DFT results

## palladium selenide (Pd4Se) [P-42_1c, #114]
SevenNet-0 (machine-learned potential) results
cell volume (10 atoms): 163.1 Å³

## Ta3Mo5 [P4mm]
EAM (force field) results
unit cell volume: 131.3 Å³
number of formula units Z: 1
volume per atom: 16.41 Å³

## TaRu [Cmcm]
hybrid DFT (HSE06) results
unit cell volume: 127.7 Å³
number of formula units Z: 4
volume per atom: 15.96 Å³

## AuN2Te [P-1]
r2SCAN+D3(BJ) results
conventional cell volume (Z = 2): 208.8 Å³

## Rb2AlTi2BO8 [P3, #143]
DFT (r2SCAN) results
conventional cell volume (14 atoms): 220.6 Å³

## calcium vanadium oxide (CaV4O8) [R-3m, #166]
SevenNet-0 (machine-learned potential) results
unit cell volume (hexagonal axes, 39 atoms): 514.7 Å³

## rock-salt GeS [Fm-3m]
optB88-vdW results
unit-cell volume (Z = 4): 166.2 Å³
volume per atom: 20.77 Å³

## Pd-Ag compound PdAg3 [I4/mmm, #139]
EAM (force field) results
cell volume V (8 atoms): 130.7 Å³
volume per atom: 16.34 Å³

## ScSbTe [P4/nmm, #129]
DFT (LDA) results
cell volume V (6 atoms): 144.1 Å³

## KBa3Ag4O8 [I4/mmm]
DFT (r2SCAN) results
unit cell volume: 528.3 Å³
number of atoms in the cell: 32

## indium gallium selenide (In3GaSe4) [I-42m, #121]
PET-OMat-S (machine-learned potential) results
conventional cell volume: 446.7 Å³
number of formula units Z: 2

## lithium yttrium selenide (LiYSe2) [P4/mmm, #123]
PET-OMat-S (machine-learned potential) results
unit cell volume (4 atoms): 92.95 Å³

## Fe2CoPdNi4 [P4/mmm]
DFT (LDA) results
conventional cell volume (8 atoms): 86.63 Å³

## lithium vanadium oxide (Li2V6O13) [C2/m, #12]
r2SCAN+U results
cell volume V (Z = 2): 467.0 Å³

## rubidium lithium titanium fluoride (Rb3Li2TiF9) [P-3m1, #164]
DFT (r2SCAN) results
unit cell volume (15 atoms): 222.8 Å³

## C15H13ClN4O2 [P-1, #2]
r2SCAN+rVV10 results
unit cell volume (70 atoms): 721.7 Å³